Calculated properties

compound  space group  theory  result
Ga2InAs2Sb  Cm, no. 8  r2SCAN+SOC  unit cell volume (24 atoms) 642.0 Å³
AgAu3  Pmm2, no. 25  DFT (PBEsol)  unit cell volume 67.67 Å³; number of atoms in the cell 4
Ni3Pt4Co  I4/mmm, no. 139  PET-OMat-S (machine-learned potential)  unit cell volume 213.7 Å³; number of formula units Z 2; volume per atom 13.36 Å³
Sn5Sb2Te8  R-3m  r2SCAN+rVV10  unit cell volume (hexagonal axes, Z = 3) 1456 Å³
Hg5Se3Te2  R3m, no. 160  HSE06 hybrid DFT  unit cell volume (hexagonal axes) 953.6 Å³; number of atoms in the cell 30
Ac3PbC  Pm-3m  r2SCAN+rVV10  unit cell volume 161.8 Å³; number of atoms in the cell 5
AgZrMg4  P4/mmm, no. 123  PET-MAD-S 1.6 (machine-learned potential)  unit cell volume 124.3 Å³; number of formula units Z 1
Fr6Se2IBr  P-6m2, no. 187  PET-MAD-S 1.6 (machine-learned potential)  unit cell volume 595.9 Å³; number of atoms in the cell 10